La2Pd4CuAl3 intermetallic (P-4m2) was studied in r²SCAN, where its elastic shear modulus equals 19.6 GPa, its Young's modulus of elasticity equals 55.3 GPa, its ν equals 0.41, its volumetric mass density equals 7.25 g/cc, its inverse volume compressibility equals 103 GPa and its elastic anisotropy index Aᵁ equals 1.1. Y6Pt2Te3Se (C2/m) was studied in r2SCAN+rVV10, where its elastic shear modulus equals 32.7 GPa, its Young's modulus of elasticity equals 84.9 GPa, its ν equals 0.30, its volumetric mass density equals 7.12 g/cc, its inverse volume compressibility equals 69.3 GPa and its elastic anisotropy index Aᵁ equals 0.66. La2C2O (C2/c) was studied in r²SCAN, where its elastic shear modulus equals 27.5 GPa, its Young's modulus of elasticity equals 73.3 GPa, its ν equals 0.34, its volumetric mass density equals 5.53 g/cc, its inverse volume compressibility equals 61.5 GPa and its elastic anisotropy index Aᵁ equals 2.0. Y2TaPd9 intermetallic (P4/mmm) was studied in r²SCAN, where its elastic shear modulus equals 76.6 GPa, its Young's modulus of elasticity equals 198 GPa, its ν equals 0.29, its volumetric mass density equals 11.1 g/cc, its inverse volume compressibility equals 160 GPa and its elastic anisotropy index Aᵁ equals 0.17. Within r²SCAN, K3LiP2O7 (C2221) is found to have an elastic shear modulus of 25.2 GPa, a Young's modulus of elasticity of 63.4 GPa, a ν of 0.26, a volumetric mass density of 2.64 g/cc, an inverse volume compressibility of 43.8 GPa and an elastic anisotropy index Aᵁ of 0.11. Within r2SCAN+U, sodium manganese oxide (Na2Mn3O4) (P-3m1) is found to have an elastic shear modulus of 33 GPa and a Young's modulus of elasticity of 84 GPa. Within r²SCAN, Y3MgRhIr2Sn2 (Amm2) is found to have an elastic shear modulus of 34.0 GPa, a Young's modulus of elasticity of 92.7 GPa, a ν of 0.36, a volumetric mass density of 8.94 g/cc, an inverse volume compressibility of 112 GPa and an elastic anisotropy index Aᵁ of 1.5. bismuth rhodium selenide (BiRhSe) (P213) was studied in r²SCAN, where its elastic shear modulus equals 62.6 GPa, its Young's modulus of elasticity equals 158 GPa, its ν equals 0.26, its volumetric mass density equals 10.2 g/cc, its inverse volume compressibility equals 112 GPa and its elastic anisotropy index Aᵁ equals 0.17. Measurements on it find a density of 10.47 g/cm³ (pyrite type, 298 K, ordered, X-ray density). Within r2SCAN+rVV10, rhombohedral neodymium oxyfluoride is found to have an elastic shear modulus of 63 GPa and a Young's modulus of elasticity of 164 GPa. zirconium cobalt silicide (ZrCoSi) (Imm2) was studied in r²SCAN, where its elastic shear modulus equals 78 GPa and its Young's modulus of elasticity equals 201 GPa. yttrium nickel boride (YNi4B) (P6/mmm) was studied in GGA-PBEsol, where its elastic shear modulus equals 86 GPa and its Young's modulus of elasticity equals 223 GPa. Cs3InBi2 intermetallic (Ibam) was studied in r2SCAN+rVV10, where its elastic shear modulus equals 5.9 GPa, its Young's modulus of elasticity equals 15.1 GPa, its ν equals 0.28, its volumetric mass density equals 5.35 g/cc, its inverse volume compressibility equals 10.9 GPa and its elastic anisotropy index Aᵁ equals 0.78.